Simulation summary

WNi2RhPt2 in Pmc21 | DFT-r2SCAN | total m_s (with SOC): 0.32 μB per formula unit